First-principles data

Q: What does r²SCAN give for ZrHgTe2 in R-3m, No. 166?
A: The volume of the conventional unit cell (hexagonal axes, Z = 3) is 395.3 Å³.

Task: estimate the LDA result for HfNiGe in F-43m, No. 216.
Answer: volume of the conventional unit cell (Z = 4) 188.8 Å³

Task: estimate the r2SCAN+SOC result for HfRhP in Pnma, No. 62.
Answer: volume of the conventional unit cell 179.1 Å³ and number of atoms in the cell 12

Task: estimate the BEEF-vdW result for WMo7 in Fm-3m.
Answer: volume of the conventional unit cell 518.1 Å³ and number of atoms in the cell 32

Q: What does r²SCAN give for La3Pd4Sn6 in Pnma, No. 62?
A: The volume of the conventional unit cell is 1248 Å³ and the number of atoms in the cell is 52.

Q: What does optB88-vdW give for NaHCl2 in Pnnm, No. 58?
A: The volume of the conventional unit cell (8 atoms) is 166.3 Å³.

Task: estimate the GGA-PBEsol result for Nb2WVO8 in Cmm2 (remark: not the ground state).
Answer: volume of the conventional unit cell 265.2 Å³ and number of atoms in the cell 24

Task: estimate the rev-vdW-DF2 result for RhBr3 in C2/m.
Answer: volume of the conventional unit cell (16 atoms) 424.4 Å³

Task: estimate the r2SCAN+D4 result for AgXeI in P4/nmm.
Answer: volume of the conventional unit cell (Z = 2) 251.2 Å³

Q: What does PET-OMat-S (machine-learned potential) give for Fe2CoCu in P4/mmm, No. 123?
A: The volume of the conventional unit cell is 46.02 Å³ and the number of atoms in the cell is 4.

Q: What does r²SCAN give for delta-yttrium dihydride in Fm-3m, No. 225?
A: The volume of the conventional unit cell (Z = 4) is 140.8 Å³.

Task: estimate the r2SCAN+rVV10 result for ordered Sn0.5Ge0.5S in Cmcm, No. 63.
Answer: volume of the conventional unit cell 432.5 Å³ and number of atoms in the cell 16